Calculated properties

compound, symmetry, system, functional, Sommerfeld parameter γ [mJ/(mol K²)]
Ag2CuAlSe4, I-4, +2.4% uniaxial strain along [001], PBEsol+DMFT, 18.040
Ag2Co2Ni, No. 107, -, PBEsol+DMFT, 98.05
Ni2Se3, No. 167, -, PBEsol+DMFT, 7.165
MnIr2Al3, P4/mmm, -1.2% biaxial strain in the (110) plane, PBEsol+DMFT, 36.588
NbPt2S3Se3, No. 156, -, PBEsol+DMFT, 7.101
AsNiTa, No. 189, -, PBEsol+DMFT, 3.753
VOs, Pm-3m, -, PBEsol+DMFT, 8.546
La3Rh2NiSn3, P-62m, "(10-10) surface, 19.4 Å film", PBEsol+DMFT, 15.309
Al10HfNi2Sc, No. 139, -, PBEsol+DMFT, 12.85
AgNiY2, No. 38, -, PBEsol+DMFT, 6.168
Co2GaSc, No. 63, -, PBEsol+DMFT, 20.632
BaNb4O6, No. 123, -, PBEsol+DMFT, 8.18
LaMgRhSi2, No. 22, -, PBEsol+DMFT, 4.215
NiTa4V, No. 38, -, PBEsol+DMFT, 17.946
Mo2Nb2V3, No. 166, -, PBEsol+DMFT, 27.153
As2CaNiV, No. 119, -, PBEsol+DMFT, 26.170